First-principles data

Within r2SCAN, Mg3HgTe4 [No. 121] is found to have a net magnetization of 0.00 μ_B/atom.
Within r2SCAN, LaAgF4 [No. 123] is found to have a net magnetization of 0.00 μ_B/atom.